DFT results

formula; symmetry; functional; result
SrPdZn2Ge; Imm2; r2SCAN; "energy above hull 114 meV/atom; cohesive energy 3.05 eV/atom; states at Fermi level 0.40 per eV per atom; unenhanced Sommerfeld coefficient 4.70 mJ/(mol K²); density 6.63 g/cm³"
NaClF5; Cmcm; r2SCAN; "energy above hull 108 meV/atom; cohesive energy 2.20 eV/atom; states at Fermi level 0.08 per eV per atom; unenhanced Sommerfeld coefficient 1.40 mJ/(mol K²); density 2.47 g/cm³"
NiRh2ZnC; P4/mmm; r2SCAN; "energy above hull 52 meV/atom; cohesive energy 5.05 eV/atom; states at Fermi level 0.13 per eV per atom; unenhanced Sommerfeld coefficient 1.50 mJ/(mol K²); density 9.48 g/cm³"
TiWRh6; P-6m2; r2SCAN; "energy above hull 0.0 meV/atom; cohesive energy 6.15 eV/atom; states at Fermi level 0.63 per eV per atom; unenhanced Sommerfeld coefficient 11.84 mJ/(mol K²); density 12.61 g/cm³; formation energy with spin-orbit coupling -0.480 eV/atom"
HfMoSn4; I4/mcm; r2SCAN; "energy above hull 27 meV/atom; cohesive energy 4.28 eV/atom; states at Fermi level 0.17 per eV per atom; unenhanced Sommerfeld coefficient 2.40 mJ/(mol K²); density 9.15 g/cm³; formation energy with spin-orbit coupling -0.104 eV/atom"
La3In4; Immm; r2SCAN; "energy above hull 37 meV/atom; cohesive energy 3.69 eV/atom; states at Fermi level 0.65 per eV per atom; unenhanced Sommerfeld coefficient 10.71 mJ/(mol K²); density 6.52 g/cm³"
Ca9As3N2; P-3m1; r2SCAN; "energy above hull 105 meV/atom; cohesive energy 3.71 eV/atom; states at Fermi level 0.22 per eV per atom; unenhanced Sommerfeld coefficient 7.3 mJ/(mol K²); density 3.14 g/cm³"
Sc5RuGa2; Pbam; r2SCAN; "energy above hull 37 meV/atom; cohesive energy 4.57 eV/atom; states at Fermi level 0.62 per eV per atom; unenhanced Sommerfeld coefficient 11.68 mJ/(mol K²); density 4.90 g/cm³"